First-principles data

* Lu2Ti4O11 [C2/c]: r²SCAN ion-clamped dielectric constant 5.03, ionic dielectric constant 29.1, refractive index (RI) 2.24, birefringence magnitude 0.203, R (below Eg) 0.147, optical polarizability 27.0 Å³ per formula unit
* tetragonal Ag1 As1 O4 Zn1 [I-4, #82]: GGA-PBEsol wavenumber of the lowest-lying optical phonon at the Brillouin zone centre (negative if imaginary) 47.89 cm^-1
* tetragonal bismuth tantalum oxide BiTaO4 [I41/amd, #141]: GGA-PBEsol heat of formation -2.15 eV/atom
* tetragonal Ge1 O4 Si1 [I-4, #82], mobile holes (h⁺): HSE06 + SOC (remark: The holes are so heavy that they may hop rather than move in bands, which the calculation assumes) S at carrier concentration 1e+18 cm⁻³ and T = 900 K 938 μV K⁻¹, S at carrier concentration 1e+19 cm⁻³ and T = 900 K 740 μV K⁻¹, S at carrier concentration 1e+20 cm⁻³ and T = 900 K 542 μV K⁻¹, S at carrier concentration 1e+21 cm⁻³ and T = 900 K 343 μV K⁻¹
* orthorhombic indium aluminum oxide In3AlO6 [Pnma, #62], (121) facet: r²SCAN surface formation energy 1.22 J/m²
* monoclinic C7H6N2O5 [Cc, #9]: r2SCAN+rVV10 nearest-neighbour C–H distance 1.08 Å, nearest-neighbour O–N distance 1.22 Å, nearest-neighbour C–O distance 1.33 Å, NN C–C separation 1.38 Å
* cubic Sc2O3 [Ia-3, #206], Zr substituting for Sc neighboring Si substituting for Sc: HSE complex binding energy (isolated defects minus complex) for Fermi level at the host's own trapped hole's level -0.20 eV, complex binding energy (isolated defects minus complex) for Fermi level in the middle of the gap -0.20 eV, complex binding energy (isolated defects minus complex) for Fermi level at the conduction band minimum 0.10 eV, complex binding energy (isolated defects minus complex) for neutral defects 0.87 eV
* tetragonal AgInS2 (110) covered by tetragonal MgSiAs2 (110): r2SCAN+rVV10 (remark: this method missed its lab check) valence band lineup (MgSiAs2 measured from AgInS2) 0.24 eV, conduction band lineup (MgSiAs2 measured from AgInS2) 0.89 eV
* monoclinic intermetallic MgZn4Ga5 [C2/m, #12]: r²SCAN intensity reflection coefficient at 450 nm 76 %, intensity reflection coefficient at 550 nm 74 %, intensity reflection coefficient at 633 nm 74 %, intensity reflection coefficient at 650 nm 74 %
* hexagonal KLiSO4: r²SCAN average self-force constant of K 35 N/m, average self-force constant of Li 80 N/m, average self-force constant of S 1266 N/m, average self-force constant of O 363 N/m
* MgAgSeSO6 [Cm]: HSE calculated band-gap energy 0.00 eV
* hexagonal intermetallic HfRuGa [P-62m, #189], (10-11) facet: r²SCAN surface formation energy 2.26 J/m²
* orthorhombic zirconium tantalum nitride ZrTaN2 [Pmma, #51], keeping the TaNbN2 lattice: HSE calculated band-gap energy 0.00 eV
* tetragonal intermetallic Y4Ni3Ru [P4/mmm, #123]: r²SCAN DOS at the Fermi level 0.48 per eV per atom
* C7H6S4 [P21/c]: r2SCAN+rVV10 valence-band separation Ev1 − Ev2 0.00 eV
* orthorhombic magnesium cadmium oxide MgCd3O4 [Pmmm, #47], Mg monovacancy, in the growth environment that most promotes this defect: r2SCAN with HSE06 band edges (remark: further charges may be stable) formation energy with the Fermi level at midgap 1.90 eV
* triclinic C16H11AgN4O3 [P-1, #2]: r2SCAN+rVV10 ΔE_hull 468 meV per atom, atomization energy per atom 5.05 eV/atom, ρ 1.85 g cm⁻³
* trigonal Ga1 In1 S1 Te1 [P-3m1, #164], -1% biaxial strain parallel to (0001): r2SCAN+rVV10 (remark: doubtful: the gap is so narrow that the bands may be crossed or inverted) calculated lowest direct band-gap energy E_dir 0.086 eV
* BaGa2As2O7 [R32]: GW (G0W0 from r2SCAN) calculated band-gap energy 6.74 eV
* Ti3VRh4 [I4/mmm]: HISS calculated band-gap energy 0.00 eV
* tetragonal intermetallic MgCu2In [P4/mmm, #123]: HSE heat of formation -0.09 eV/atom
* P63/mmc Ti2GaC(0001) on Fm-3m NbC(100): r2SCAN+rVV10 work of interfacial separation 3.96 J/m², closest atomic contact across the interface 2.21 Å, work function difference (Ti2GaC minus NbC) 1.09 eV
* tetragonal magnesium potassium indium sulfide Mg2KInS4 [I-42m, #121]: HSE calculated band-gap energy 3.40 eV
* monoclinic Pd8 S1 Sb2 [C2/m, #12]: r²SCAN occupation n_4d per Pd atom 9.3, Pd 4d-band center vs. EF (occupied states) -3.05 eV, occupation n_5s per Sb atom 1.5, Sb 5s-band center vs. EF (occupied states) -10.54 eV, occupation n_5p per Sb atom 3.2, Sb 5p-band center vs. EF (occupied states) -4.70 eV